Simulation summary

Q: What does r2SCAN+rVV10 give for BiInMg3 in Cmcm, orthorhombic?
A: The unscreened plasma energy of free electrons is 4.78 eV, the least unscreened plasma energy over polarisations is 4.14 eV, the lowest plasmon is 12.56 eV, the plasmonic quality −ε1/ε2 at 633 nm is 0.64, the sunlight absorbed by an opaque piece is 29 % and the daylight through a 10 nm film is 17 %.

Q: What does r2SCAN give for ZnPd2Sr2 in Immm, orthorhombic?
A: The unscreened plasma energy of free electrons is 4.67 eV, the least unscreened plasma energy over polarisations is 3.88 eV, the lowest plasmon is 7.15 eV, the plasmonic quality −ε1/ε2 at 633 nm is 0.37, the sunlight absorbed by an opaque piece is 42 % and the daylight through a 10 nm film is 42 %.

Task: estimate the r2SCAN result for Sc4CSb2N in P-3m1, trigonal.
Answer: unscreened plasma energy of free electrons 4.54 eV, least unscreened plasma energy over polarisations 1.85 eV, lowest plasmon 14.69 eV, plasmonic quality −ε1/ε2 at 633 nm 0.17 and sunlight absorbed by an opaque piece 42 %

Task: estimate the r2SCAN+rVV10 result for BaSrZn2Bi4 in I4mm.
Answer: unscreened plasma energy of free electrons 3.80 eV, least unscreened plasma energy over polarisations 0.63 eV, lowest plasmon 11.48 eV, sunlight absorbed by an opaque piece 49 %, daylight through a 10 nm film 32 % and width of hyperbolic range 1.08 eV

Task: estimate the r2SCAN result for LaYAu2 in Amm2.
Answer: unscreened plasma energy of free electrons 3.62 eV, least unscreened plasma energy over polarisations 3.37 eV, lowest plasmon 12.19 eV, plasmonic quality −ε1/ε2 at 633 nm 0.69, sunlight absorbed by an opaque piece 38 % and daylight through a 10 nm film 39 %

Task: estimate the r2SCAN result for Ca3ZnGa2 in Cmmm.
Answer: unscreened plasma energy of free electrons 6.10 eV, least unscreened plasma energy over polarisations 5.97 eV, lowest plasmon 11.48 eV, plasmonic quality −ε1/ε2 at 633 nm 0.76, sunlight absorbed by an opaque piece 32 % and daylight through a 10 nm film 37 %

Task: estimate the r2SCAN result for GaInZrSc in P4mm, tetragonal.
Answer: unscreened plasma energy of free electrons 4.00 eV, least unscreened plasma energy over polarisations 2.82 eV, lowest plasmon 14.19 eV, sunlight absorbed by an opaque piece 46 %, daylight through a 10 nm film 24 % and width of hyperbolic range 0.00 eV

Task: estimate the r2SCAN result for NiLi2Si3 in P63/mmc, hexagonal.
Answer: unscreened plasma energy of free electrons 3.22 eV, least unscreened plasma energy over polarisations 2.92 eV, lowest plasmon 17.56 eV, sunlight absorbed by an opaque piece 42 %, daylight through a 10 nm film 16 % and width of hyperbolic range 0.00 eV

Task: estimate the r2SCAN result for Zr5SiBi3 in P63/mcm, hexagonal.
Answer: unscreened plasma energy of free electrons 2.42 eV, least unscreened plasma energy over polarisations 2.03 eV, lowest plasmon 17.07 eV, plasmonic quality −ε1/ε2 at 633 nm 0.07, sunlight absorbed by an opaque piece 43 % and daylight through a 10 nm film 26 %

Q: What does r2SCAN give for Ga2Pt4ZrSc in P-6m2, hexagonal?
A: The unscreened plasma energy of free electrons is 4.50 eV, the least unscreened plasma energy over polarisations is 2.94 eV, the lowest plasmon is 13.95 eV, the sunlight absorbed by an opaque piece is 47 %, the daylight through a 10 nm film is 35 % and the width of hyperbolic range is 0.00 eV.

Q: What does r2SCAN give for V5C2 in C2/c?
A: The unscreened plasma energy of free electrons is 2.14 eV, the least unscreened plasma energy over polarisations is 1.67 eV, the lowest plasmon is 13.05 eV, the sunlight absorbed by an opaque piece is 40 %, the daylight through a 10 nm film is 17 % and the width of hyperbolic range is 0.00 eV.

Q: What does r2SCAN give for In9Cu2La3 in Immm, orthorhombic?
A: The unscreened plasma energy of free electrons is 3.46 eV, the least unscreened plasma energy over polarisations is 2.67 eV, the lowest plasmon is 11.79 eV, the plasmonic quality −ε1/ε2 at 633 nm is 0.15, the sunlight absorbed by an opaque piece is 38 % and the daylight through a 10 nm film is 20 %.

Q: What does r2SCAN give for ZnAuPtMg in I-4m2, tetragonal?
A: The unscreened plasma energy of free electrons is 7.46 eV, the least unscreened plasma energy over polarisations is 6.75 eV, the plasmonic quality −ε1/ε2 at 633 nm is 0.92, the sunlight absorbed by an opaque piece is 28 %, the daylight through a 10 nm film is 35 % and the width of hyperbolic range is 0.00 eV.

Task: estimate the r2SCAN result for YPd9Au2 in P4/mmm.
Answer: unscreened plasma energy of free electrons 4.38 eV, least unscreened plasma energy over polarisations 4.13 eV, plasmonic quality −ε1/ε2 at 633 nm 0.52, sunlight absorbed by an opaque piece 35 %, daylight through a 10 nm film 29 % and width of hyperbolic range 0.00 eV

Q: What does r2SCAN give for NbTi3 in Pmmn, orthorhombic?
A: The unscreened plasma energy of free electrons is 3.97 eV, the least unscreened plasma energy over polarisations is 3.81 eV, the lowest plasmon is 9.79 eV, the sunlight absorbed by an opaque piece is 39 %, the daylight through a 10 nm film is 17 % and the width of hyperbolic range is 0.00 eV.

Q: What does r2SCAN give for AlAuSc2 in P4/mmm, tetragonal?
A: The unscreened plasma energy of free electrons is 3.85 eV, the least unscreened plasma energy over polarisations is 3.61 eV, the lowest plasmon is 12.57 eV, the sunlight absorbed by an opaque piece is 46 %, the daylight through a 10 nm film is 31 % and the width of hyperbolic range is 0.00 eV.